| Crystal | Symmetry | Case | Theory | Remark | Result | expt. |
|---|---|---|---|---|---|---|
| TiCu3F8 | C222 | - | r2SCAN+U | - | ΔE_hull 148 meV/atom; DOS at the Fermi level 0.45 per eV per atom; Sommerfeld parameter γ from the bare DOS at EF 12.7 mJ/(mol K²); mass per unit volume 3.92 g cm⁻³ | - |
| SnZnAgZr | Pmmm | - | r²SCAN | - | ΔE_hull 40 meV/atom; atomisation energy per atom 3.61 eV atom⁻¹; DOS at the Fermi level 0.33 per eV per atom; Sommerfeld parameter γ from the bare DOS at EF 3.08 mJ/(mol K²); mass per unit volume 8.34 g cm⁻³; E_form (SOC) -0.285 eV atom⁻¹ | - |
| La3GeBi | Cmcm | - | r2SCAN+rVV10 | - | ΔE_hull 66 meV/atom; atomisation energy per atom 4.81 eV atom⁻¹; DOS at the Fermi level 0.66 per eV per atom; Sommerfeld parameter γ from the bare DOS at EF 7.80 mJ/(mol K²); mass per unit volume 7.03 g cm⁻³; E_form (SOC) -0.940 eV atom⁻¹ | - |
| alpha-iron (Fe) | - | - | r²SCAN | - | ΔE_hull 0.0 meV/atom; atomisation energy per atom 4.67 eV atom⁻¹; DOS at the Fermi level 0.73 per eV per atom; Sommerfeld parameter γ from the bare DOS at EF 1.72 mJ/(mol K²); mass per unit volume 7.87 g cm⁻³ | cohesive energy = 4.29 eV per atom (298 K), Sommerfeld coefficient = 5.02 mJ/(mol K²) (α, low temperature), density = 7.874 g/cm³ (bcc, 293 K) |
| Y3IrAl3SnSi | P-6 | - | r²SCAN | - | ΔE_hull 35 meV/atom; atomisation energy per atom 5.13 eV atom⁻¹; DOS at the Fermi level 0.24 per eV per atom; Sommerfeld parameter γ from the bare DOS at EF 5.13 mJ/(mol K²); mass per unit volume 6.18 g cm⁻³; E_form (SOC) -0.885 eV atom⁻¹ | - |
| In2Sr2Ge3 | C2/m | - | r²SCAN | - | ΔE_hull 31 meV/atom; atomisation energy per atom 3.36 eV atom⁻¹; DOS at the Fermi level 0.34 per eV per atom; Sommerfeld parameter γ from the bare DOS at EF 5.60 mJ/(mol K²); mass per unit volume 5.35 g cm⁻³ | - |
| Au2NiLa5 | Pbam | - | r²SCAN | - | ΔE_hull 13 meV/atom; atomisation energy per atom 4.42 eV atom⁻¹; DOS at the Fermi level 1.18 per eV per atom; Sommerfeld parameter γ from the bare DOS at EF 22.16 mJ/(mol K²); mass per unit volume 8.10 g cm⁻³; E_form (SOC) -0.547 eV atom⁻¹ | - |
| Sn2AlSc2 | Immm | - | r²SCAN | - | ΔE_hull 136 meV/atom; atomisation energy per atom 4.09 eV atom⁻¹; DOS at the Fermi level 0.49 per eV per atom; Sommerfeld parameter γ from the bare DOS at EF 5.75 mJ/(mol K²); mass per unit volume 5.22 g cm⁻³; E_form (SOC) -0.459 eV atom⁻¹ | - |
| Ga4AgNi | P4/mmm | - | PBEsol+DMFT | - | electronic specific heat coefficient Cel/T 5.232 mJ/(mol K²) | - |
| B19′ TiNi | - | +3.6% [100]/[010] shear strain | PBEsol+DMFT | - | electronic specific heat coefficient Cel/T 2.834 mJ/(mol K²) | - |
| W4MoN5 | P-6m2 | - | PBEsol+DMFT | - | electronic specific heat coefficient Cel/T 12.44 mJ/(mol K²) | - |
| HfP2S6 | P4_2/m | - | r²SCAN | - | CV at 50 K 49.5 J/(mol K); CV at 100 K 104.4 J/(mol K); CV at 200 K 162.0 J/(mol K); CV at 298 K 189.0 J/(mol K); CV at 600 K 214.2 J/(mol K); CV at 1000 K 220.5 J/(mol K) | - |
| PtHfY | Pnma | - | r²SCAN | - | ΔE_hull 0.0 meV/atom; atomisation energy per atom 6.36 eV atom⁻¹; DOS at the Fermi level 0.69 per eV per atom; Sommerfeld parameter γ from the bare DOS at EF 4.89 mJ/(mol K²); mass per unit volume 11.34 g cm⁻³; E_form (SOC) -0.987 eV atom⁻¹ | - |
| V2TiAg2Se6 | C2/m | - | r²SCAN | - | ΔE_hull 36 meV/atom; atomisation energy per atom 3.99 eV atom⁻¹; DOS at the Fermi level 0.19 per eV per atom; Sommerfeld parameter γ from the bare DOS at EF 5.1 mJ/(mol K²); mass per unit volume 6.03 g cm⁻³ | - |
| amorphous Al2O3-HfO2 (26.1 mol% HfO2, balance Al2O3) | - | - | r2SCAN+rVV10 | a learned potential made the glass | vibrational entropy S_vib at room temperature 1.71 k_B per atom; phonon zero-point energy 87.2 meV/atom | - |
| GaAg2Co2Sb | P-6m2 | - | PBEsol+DMFT | - | electronic specific heat coefficient Cel/T 18.828 mJ/(mol K²) | - |